Computed values

Q: What does r2SCAN+rVV10 give for ScVAsSe₂ (space group R-3m)?
A: The total magnetic moment is 0.00 μB per formula unit.

Task: estimate the r2SCAN+U result for NaLaTiO4 (space group P4/nmm).
Answer: total magnetic moment 0.00 μB per formula unit

Q: What does PBEsol give for ScCuMn2S4 (space group P4/mmm) (remark: another spin order may be lower)?
A: The total magnetic moment is 2.53 μB per formula unit.

Q: What does r²SCAN give for Ta₂WRe (space group Fm-3m)?
A: The total magnetic moment is 0.00 μB per formula unit.

Q: What does r²SCAN give for rubidium triborate (space group P2₁2₁2₁)?
A: The total magnetic moment is 0.00 μB per formula unit.

Q: What does r²SCAN give for MnTiSe₂ (space group P-3m1)?
A: The total magnetic moment is 0.00 μB per formula unit.

Task: estimate the rev-vdW-DF2 result for dysprosium iodide (space group P6₃/mcm) (remark: 4f moments left out).
Answer: total magnetic moment 0.00 μB per formula unit

Task: estimate the r2SCAN+U result for Cr₂TeO₆ (space group P2₁2₁2).
Answer: total magnetic moment 0.00 μB per formula unit

Q: What does r²SCAN give for NiPt₂B₂ (space group P6₃/mmc)?
A: The total magnetic moment is 0.00 μB per formula unit.

Q: What does PBEsol give for Ca4Rh6InP6 (space group Im-3m)?
A: The total magnetic moment is 0.00 μB per formula unit.

Task: estimate the PBE+D3(BJ) result for VSnSe4 (space group P2/m) (remark: another spin order may be lower).
Answer: total magnetic moment 0.84 μB per formula unit

Task: estimate the r2SCAN+rVV10 result for Tl₂ZnI₄ (space group I-42m).
Answer: total magnetic moment 0.00 μB per formula unit